Calculated properties

DFT-r2SCAN gives LiTiO2 (space group I4_1/amd, tetragonal) a volume of the conventional unit cell of 137.9 Å³ and a number of atoms in the cell of 16.
LAK predicts that Se (space group Pm-3m) has a conventional cell volume of 23.21 Å³ and a number of atoms in the cell of 1.
DFT-r2SCAN predicts that Heusler Ru2MnSi has a cell volume V (Z = 4) of 203.5 Å³.
DFT-PBE predicts that cubic PbTiO3 (space group Pm-3m, cubic) has a volume of the unit cell (5 atoms) of 62.77 Å³ and a volume per atom of 12.55 Å³.
PBE+D3(BJ) gives WVAs2Cl2 (space group P-6m2, hexagonal) a unit cell volume (6 atoms) of 104.0 Å³ and a volume per atom of 17.34 Å³.
DFT-PBEsol gives Sc2Ge2O7 (space group Fd-3m) a cell volume V (88 atoms) of 887.4 Å³ and a volume per atom of 10.08 Å³.
r2SCAN+rVV10 gives AgBSe2 (space group P-1, triclinic) a unit cell volume of 192.4 Å³, a number of atoms in the cell of 8 and a volume per atom of 24.05 Å³.
r2SCAN+rVV10 predicts that (CF4)(ClF) (space group R3m) has a volume of the unit cell (hexagonal axes, 21 atoms) of 324.2 Å³.
r2SCAN+rVV10 predicts that Ta32GaSe7 (space group P4mm) has a volume of the unit cell (Z = 1) of 728.8 Å³ and a volume per atom of 18.22 Å³.
DFT-r2SCAN predicts that Tl4CdHgSi2Te8 (space group P-42m, tetragonal) has a volume of the conventional unit cell of 523.4 Å³, a number of formula units Z of 1 and a volume per atom of 32.71 Å³.
r2SCAN+rVV10 predicts that ScBi (space group P6_3/mmc, hexagonal) has a conventional cell volume of 109.1 Å³, a number of formula units Z of 2 and a volume per atom of 27.28 Å³.
DFT-r2SCAN predicts that kesterite-type Cu2ZnSnS4 has a unit cell volume of 317.3 Å³ and a number of atoms in the cell of 16.
DFT-r2SCAN gives Sr2HfO4 (space group Pbam, orthorhombic) a unit cell volume (Z = 2) of 207.8 Å³.
DFT-PBEsol predicts that monoclinic NaN3 has a unit cell volume of 115.8 Å³, a number of formula units Z of 2 and a volume per atom of 14.47 Å³.
r2SCAN-L gives sphalerite ZnSe a conventional cell volume (Z = 4) of 183.3 Å³.
DFT-PBEsol gives KIF6 (space group R-3) (remark: doubtful: two programs disagree under PBEsol) a volume of the unit cell (hexagonal axes, Z = 3) of 394.8 Å³.